DFT results

KCl(100) grown on AgCl(100) | r2SCAN+rVV10 | W_sep 0.345 J/m^2 | minimum distance across the interface d_min 2.81 Å | dipole-induced potential shift at the interface -1.13 eV
LiInSe2 (space group Pna21), self-trapped hole | r2SCAN+rVV10 (remark: no self-trapped carrier was found) | energy gain upon self-trapping 0.00 eV
Ba4Pt3 (space group I-43d) | r2SCAN | DOS at EF 0.49 per eV per atom
(103)-oriented K2NiF4-type Sr2RuO4 surface, terminated by half a layer of O, with Sr beneath | r2SCAN | isotropic surface stress f (tensile positive) -1.0 N/m